DFT results

compound & space group & system & functional & remark & result \\
\hline
monoclinic Sc$_4$Zr$_2$Pd$_5$Pt & C2/m & - & DFT (PBEsol) & - & D(E) averaged from about 0.4 eV below to about 0.4 eV above E$_F$ 0.586 states/eV per atom; G$_{Hill}$ 39.96 GPa; polycrystalline Young's modulus (Hill) 108.8 GPa; max. Γ phonon freq. (computed cell) 232.0 cm⁻¹; Poisson's ratio (Hill) 0.361; v$_L$ (polycrystal) 4.731 km s⁻¹ \\
double perovskite La$_2$MgRhO$_6$ & - & - & r²SCAN shifted to the HSE06 gap & - & computed absorption onset relative to the band gap 0.07 eV; photon energy at which the direct absorption coefficient reaches 10 μm⁻¹ 1.59 eV; linear absorption coefficient (direct transitions, 589 nm) 30 per μm; maximum theoretical PV efficiency for a 0.5-micrometer-thick absorber (direct absorption only) 22.3 % \\
triclinic Ca$_7$Zr$_8$Sb(BO$_3$)$_{16}$ & P$\bar{1}$ & - & PBE0 & - & density 3.74 g cm⁻³; energy above the convex hull of competing phases 45 meV/atom \\
triclinic C$_{18}$H$_{22}$N$_4$O$_4$ & P$\bar{1}$ & - & r²SCAN+rVV10 & - & elastic modulus c$_{11}$ 27.1 GPa; elastic modulus c$_{12}$ 32.2 GPa; elastic modulus c$_{13}$ 15.2 GPa; elastic modulus c$_{22}$ 65.4 GPa; elastic modulus c$_{23}$ 15.6 GPa; elastic modulus c$_{33}$ 19.4 GPa \\
CaPdGa & P21/c & - & N12 & - & D(E) averaged from about 0.4 eV below to about 0.4 eV above E$_F$ 0.431 states/eV per atom \\
rhombohedral HfNi$_4$Al$_3$ & R$\bar{3}$m & gallium-for-aluminum substitution (Ga$_{Al}$) (8-fold site), substituted fraction x = 1/12 & DFT (r2SCAN) & - & a-axis lattice constant 4.151 angstrom; lattice parameter c 20.67 angstrom; average distance from the dopant site to its 8 nearest neighbors 2.513 angstrom; volumetric strain based on volume per atom 0.135 % \\
cubic V$_3$Sb(100)/monoclinic SrSiO$_3$(100) & - & - & r²SCAN+rVV10 & this method failed a lab check: work of separation & ideal work of separation (W$_{sep}$) 1.03 J/m2 \\
cubic MnRuCoSn & F$\bar{4}$3m & - & hybrid DFT (HSE06) & - & D(E) averaged from about 0.2 eV below to about 0.2 eV above E$_F$ 0.422 states/eV per atom; spin polarization around the Fermi energy -24.24 %; maximum local spin moment 3.932 μ_B \\